Ca2 S1 Se1 in No. 166 by OFR2 => unit cell volume (hexagonal axes) 286.0 Å³, number of atoms in the cell 12
Au1 Bi8 Pt3 in No. 148 by r2SCAN => unit cell volume (hexagonal axes, 36 atoms) 953.6 Å³
Pt2Al3 in P-3m1 by revPBE => unit cell volume 82.55 Å³, number of atoms in the cell 5
Na2 O16 W5 in No. 42 by r2SCAN => unit cell volume (Z = 4) 1177 Å³